Crystal	Space group	Functional	Wavelength (dip in reflectance) [nm]	Reflectance (dip in reflectance) [%]
tetragonal AuPdSi2Sr	I-4m2	r2SCAN	440	35